First-principles data

[PBEsol+DMFT] Cr₃GaC₂ [P6₃/mmc]: Sommerfeld parameter γ = 22.230 mJ/(mol K²)
[PBEsol+DMFT] LaNiN2 [P4/mmm]: Sommerfeld parameter γ = 6.360 mJ/(mol K²)
[PBEsol+DMFT] TaVSi2As2 [P4mm], +2.4% biaxial strain in the (110) plane: Sommerfeld parameter γ = 4.056 mJ/(mol K²)
[PBEsol+DMFT] NiCu₂(10-10) slab [P-3m1], 10.8 Å thick layer: Sommerfeld parameter γ = 9.708 mJ/(mol K²)
[PBEsol+DMFT] RuPtAl₂ [Fmm2]: Sommerfeld parameter γ = 2.384 mJ/(mol K²)
[PBEsol+DMFT] NbWSe₂Te₂ [P3m1]: Sommerfeld parameter γ = 11.346 mJ/(mol K²)
[PBEsol+DMFT] NiAl₂(100) slab [Immm], 4.7 Å thick layer: Sommerfeld parameter γ = 1.788 mJ/(mol K²)
[PBEsol+DMFT] NiTlSe [C2/m], at the lattice parameters of PtTlSe: Sommerfeld parameter γ = 3.288 mJ/(mol K²)
[PBEsol+DMFT] Ru₂NiPt₈Au [Pmm2], 1/1 superlattice: Sommerfeld parameter γ = 60.92 mJ/(mol K²)
[PBEsol+DMFT] Pt₂CoAl₃ [P4/mmm]: Sommerfeld parameter γ = 8.682 mJ/(mol K²)
[PBEsol+DMFT] lacunar spinel V₄GeSe₈: Sommerfeld parameter γ = 81.28 mJ/(mol K²)
[PBEsol+DMFT] ordered Mo₀.₅W₀.₅Pt₅ [C2/m]: Sommerfeld parameter γ = 15.180 mJ/(mol K²)
[PBEsol+DMFT] Ti₂S [P6₃/mmc]: Sommerfeld parameter γ = 5.487 mJ/(mol K²)
[PBEsol+DMFT] BaRu2BGe2 [P4/mmm]: Sommerfeld parameter γ = 4.776 mJ/(mol K²)
[PBEsol+DMFT] HfWNbC₃ [I4mm]: Sommerfeld parameter γ = 5.466 mJ/(mol K²)
[PBEsol+DMFT] MoFe₄Rh [F-43m]: Sommerfeld parameter γ = 148.44 mJ/(mol K²)
[PBEsol+DMFT] CdI2-type vanadium ditelluride (VTe2): Sommerfeld parameter γ = 17.868 mJ/(mol K²)
[PBEsol+DMFT] NiPt [C2/m]: Sommerfeld parameter γ = 23.68 mJ/(mol K²) [experimental value: Pt0.5Ni0.5 (alloy, disordered fcc, Fm-3m): Sommerfeld coefficient = 12.81 mJ/(mol K²) (polycrystal, disordered, low-temperature specific heat)]
[PBEsol+DMFT] AuCd-type MoIr: Sommerfeld parameter γ = 3.450 mJ/(mol K²)
[PBEsol+DMFT] rutile vanadium dioxide (VO2): Sommerfeld parameter γ = 21.189 mJ/(mol K²)
[PBEsol+DMFT] FeSi₅ [I4/mcm], at the lattice parameters of FeGa₅: Sommerfeld parameter γ = 11.760 mJ/(mol K²)
[PBEsol+DMFT] Zn₂SbTi₃O₈ [R-3m]: Sommerfeld parameter γ = 22.53 mJ/(mol K²)
[PBEsol+DMFT] Hf₄VC₅, (001) surface slab, approximately 11 Å thick, {100} in cubic notation: Sommerfeld parameter γ = 6.74 mJ/(mol K²)
[PBEsol+DMFT] ScRhGe [P-62m]: Sommerfeld parameter γ = 3.366 mJ/(mol K²)
[PBEsol+DMFT] Y3Ni2ZnAl3 [P-62m]: Sommerfeld parameter γ = 13.275 mJ/(mol K²)
[PBEsol+DMFT] TiMoSSe₃ [P3m1], ε_biax = -0.8% in the (0001) plane (remark: doubtful: differences from other cells or methods may come from unequal k-meshes, smearings or other settings): Sommerfeld parameter γ = 2.478 mJ/(mol K²)
[PBEsol+DMFT] Ba3Ni2O6 [I4/mmm], (101) surface, 3.8 Å film: Sommerfeld parameter γ = 79.84 mJ/(mol K²)
[PBEsol+DMFT] HfNbCSn [P-6m2]: Sommerfeld parameter γ = 6.452 mJ/(mol K²)
[PBEsol+DMFT] Sc3TiP2 [P63/mmc], at 6 GPa: Sommerfeld parameter γ = 7.476 mJ/(mol K²)
[PBEsol+DMFT] Ni₂AsSe₂ [P6₃/mmc]: Sommerfeld parameter γ = 6.680 mJ/(mol K²)
[PBEsol+DMFT] TaVSSe₃ [P3m1], at the lattice parameters of TaSnSSe₃: Sommerfeld parameter γ = 29.982 mJ/(mol K²)
[PBEsol+DMFT] Sc₄TiNbIn₆ [I4/mmm]: Sommerfeld parameter γ = 37.04 mJ/(mol K²)